Q: What does r2SCAN give for Ta5V5Si6 [Amm2, #38]?
A: The volume of the conventional unit cell is 458.2 Å³ and the number of formula units Z is 2.

Q: What does PBE+D3 give for rock-salt TiN [Fm-3m]?
A: The cell volume is 74.40 Å³ and the number of atoms in the cell is 8.

Task: estimate the r2SCAN result for ThRu2Ge2 [I4/mmm, #139].
Answer: conventional cell volume 182.2 Å³, number of formula units Z 2 and volume per atom 18.22 Å³

Q: What does PBE give for Co2PdSi6 [I4/mmm]?
A: The unit-cell volume is 249.4 Å³ and the number of formula units Z is 2.